compound; space group; system; method; mean Te 3d5/2 BE (with core hole) [eV]; site-to-site spread in Te 3d5/2 binding energy (max − min) [eV]
LuPt2Te6; P-3m1; element: Te; r2SCAN, with a core hole; 572.43; 1.43